Computed values

CdZnO2 (P3m1) / r2SCAN meta-GGA / NN Zn–O separation 1.88 Å / NN Cd–O separation 2.17 Å
Sr3Ge2P4 (P21/c), T = 300 K / r2SCAN+rVV10 / lattice thermal conductivity along the a axis within a single 100 nm grain 2.6 W m-1 K-1 / κ_L along b in a single 100 nm grain 2.3 W m-1 K-1 / lattice contribution to the thermal conductivity along c within one grain of size 100 nm 3.0 W m-1 K-1